Simulation summary

r2SCAN+rVV10 run on RbBiCu2Cl6 (R-3) finished: shortest Cu–Cl distance = 2.21 Å, shortest Bi–Cl distance = 2.73 Å, shortest Rb–Cl distance = 3.21 Å
r2SCAN+U run on Tl₂CdCoF₆ (P2/m) finished: shortest Co–F distance = 2.03 Å, shortest Cd–F distance = 2.15 Å, shortest Tl–F distance = 3.01 Å
r2SCAN+rVV10 run on ordered RuBr₂.₅Cl₀.₅ (Amm2) finished: shortest Ru–Cl distance = 2.35 Å, shortest Ru–Br distance = 2.47 Å
r²SCAN run on SrPH (P21/m) finished: shortest P–H distance = 1.44 Å, shortest Sr–H distance = 2.70 Å
r²SCAN run on Mg₂PdGa₂ (C2/m) finished: shortest Pd–Ga distance = 2.47 Å, Ga–Ga nearest-neighbor distance = 2.51 Å, shortest Mg–Ga distance = 2.75 Å, shortest Mg–Pd distance = 2.82 Å
r²SCAN run on Sr₂MnRh₃As₄ (P4̄m2) finished: shortest Rh–As distance = 2.46 Å, shortest Mn–As distance = 2.58 Å, shortest Sr–As distance = 3.28 Å
r²SCAN run on Zr3Ti2TaN6 (C2/m) finished: shortest Ti–N distance = 2.16 Å, shortest Ta–N distance = 2.18 Å, shortest Zr–N distance = 2.25 Å
r²SCAN run on wurtzite-derived Mg₂SbN₃ (Cmc2₁) finished: shortest Sb–N distance = 1.95 Å, shortest Mg–N distance = 2.07 Å